Computed values

## ScSnO2 in #166
DFT (r2SCAN) results
total spin moment per formula unit: 0.00 μB